Simulation summary

Calculations on the barium nickel copper silicide BaNiCuSi (No. 187) with DFT-r2SCAN yield a ratio of absorption cross-section to particle volume for a small sphere suspended in water at wavelengths of 400 to 700 nm of 30 μm²/μm³ and a ratio of absorption cross-section to particle volume for a small sphere suspended in water at wavelengths of 700 to 1350 nm of 6.1 μm²/μm³.
Calculations on the Sc-Ir-Ga compound Sc3IrGa5 (No. 189) with DFT-r2SCAN yield a ratio of absorption cross-section to particle volume for a small sphere suspended in water at wavelengths of 400 to 700 nm of 11 μm²/μm³ and a ratio of absorption cross-section to particle volume for a small sphere suspended in water at wavelengths of 700 to 1350 nm of 5.6 μm²/μm³.
With DFT-r2SCAN, we obtain for the Ba-Pt-Au compound Ba2PtAu (No. 11) a ratio of absorption cross-section to particle volume for a small sphere suspended in water at wavelengths of 400 to 700 nm of 15 μm²/μm³ and a ratio of absorption cross-section to particle volume for a small sphere suspended in water at wavelengths of 700 to 1350 nm of 11 μm²/μm³.
Calculations on the Mg-Zr-Ag-In compound MgZrAgIn (No. 47) with DFT-r2SCAN yield a ratio of absorption cross-section to particle volume for a small sphere suspended in water at wavelengths of 400 to 700 nm of 17 μm²/μm³ and a ratio of absorption cross-section to particle volume for a small sphere suspended in water at wavelengths of 700 to 1350 nm of 7.7 μm²/μm³.